Al4InNAs4 in Imm2, orthorhombic | DFT-r2SCAN | unit cell volume (Z = 2): 418.1 Å³
Rh3Te2 in Cmcm, orthorhombic | DFT-r2SCAN | volume of the conventional unit cell: 360.6 Å³ | number of atoms in the cell: 20
Ru3SeS5 in P21, monoclinic | DFT-r2SCAN | cell volume V (Z = 4): 553.0 Å³
Ca2Al2Se5 in P-3m1, trigonal | rVV10 | unit cell volume (9 atoms): 238.8 Å³
SrCaAg in P-1, triclinic | PET-OMat-S (machine-learned potential) | cell volume V (Z = 2): 213.4 Å³ | volume per atom: 35.56 Å³
GeSi3 in Pmn21, orthorhombic | SevenNet-0 (machine-learned potential) | unit cell volume: 170.4 Å³ | number of formula units Z: 2 | volume per atom: 21.29 Å³
VFeIrNi in P-1 | SevenNet-l3i5 (machine-learned potential) | conventional cell volume (Z = 1): 49.33 Å³
CsCl-type SiCo | DFT-PBE | unit cell volume: 21.58 Å³ | number of formula units Z: 1
silver gallium disulfide in P3m1, trigonal | DFT-HSE06 | conventional cell volume (Z = 1): 75.91 Å³
Pb2SeTe in P3m1, trigonal | DFT (LDA) | unit cell volume: 148.1 Å³ | number of formula units Z: 1 | volume per atom: 37.02 Å³
VSi4C5 in R3m, rhombohedral | PET-OMat-S (machine-learned potential) | unit cell volume (hexagonal axes): 321.6 Å³ | number of atoms in the cell: 30
caesium hydride in P63/mmc, hexagonal | r2SCAN+rVV10 | unit cell volume (4 atoms): 124.1 Å³
Sn7Ge4C in P3m1, trigonal | DFT-PBEsol | unit cell volume (12 atoms): 332.6 Å³
Al7P4As3 in R3, rhombohedral | DFT-PBEsol | unit-cell volume (hexagonal axes): 900.2 Å³ | number of atoms in the cell: 42
UTi3S8 in C2/m, monoclinic | r2SCAN+rVV10 | conventional cell volume: 519.1 Å³ | number of atoms in the cell: 24
Sr3NTe in Cmcm, orthorhombic | DFT-r2SCAN | volume of the conventional unit cell (Z = 8): 1222 Å³